r2SCAN+rVV10 run on Bi2Te3 [Fddd] finished: cell volume (Z = 16) = 2908 Å³
DFT (r2SCAN) run on hexagonal Lu3Ru9Si2B4 [P6/mmm, hexagonal] finished: unit-cell volume (18 atoms) = 248.6 Å³
DFT (PBEsol) run on orthorhombic indium telluride In2Te [Fmm2, orthorhombic] finished: unit cell volume (Z = 4) = 353.0 Å³
PET-MAD-S 1.6+D3(BJ) (machine-learned potential) run on orthorhombic gold bismuth fluoride AuBiF4 [Cmmm, orthorhombic] finished: cell volume V (Z = 2) = 226.1 Å³
r2SCAN+rVV10 run on monoclinic tin technetium bromide SnTcBr6 [C2/m, monoclinic] finished: conventional cell volume (Z = 2) = 485.6 Å³
DFT (r2SCAN) run on cubic perovskite AgNiF3 finished: unit cell volume = 61.15 Å³, number of atoms in the cell = 5
DFT (r2SCAN) run on tetragonal calcium molybdenum oxide CaMoO3 [I4/mcm, tetragonal] finished: unit-cell volume = 238.1 Å³, number of formula units Z = 4
DFT (PBEsol) run on hexagonal sodium silver indium selenide Na2AgInSe2 [P-6m2, hexagonal] finished: unit cell volume (Z = 1) = 136.3 Å³
DFT (r2SCAN) run on tetragonal europium iridium germanide EuIrGe3 [I4mm, tetragonal] finished: unit cell volume (10 atoms) = 197.0 Å³, volume per atom = 19.70 Å³
DFT (r2SCAN) run on monoclinic PTeO4F [Cc, monoclinic] finished: conventional cell volume = 416.1 Å³, number of formula units Z = 4
hybrid DFT (HSE06) run on tetragonal Ti4Nb7Mo intermetallic [I4/mmm, tetragonal] finished: cell volume V (24 atoms) = 415.2 Å³, volume per atom = 17.30 Å³
MACE-MPA-0 (machine-learned potential) run on CaLaPt4 [F-43m] finished: unit cell volume = 474.1 Å³, number of atoms in the cell = 24
r2SCAN+rVV10 run on tetragonal barium strontium lead oxide BaSrPb2O6 [P4mm, tetragonal] finished: unit cell volume = 153.9 Å³, number of formula units Z = 1
MEAM (force field) run on orthorhombic Pd3Fe intermetallic [Pmmn, orthorhombic] finished: unit cell volume (Z = 2) = 114.0 Å³
DFT (r2SCAN) run on tetragonal Sc6Sn2CN [P4/mmm, tetragonal] finished: cell volume = 180.1 Å³, number of atoms in the cell = 10
Stillinger-Weber (force field) run on cubic mercury cadmium telluride HgCdTe2 [F-43m, cubic] finished: cell volume = 2166 Å³, number of formula units Z = 16